Computed values

At the DFT (r2SCAN) level, SnPbZn$_{2}$S$_{4}$ [P2/m] shows a conventional cell volume (Z = 1) of 164.9 Å³ and a volume per atom of 20.62 Å³.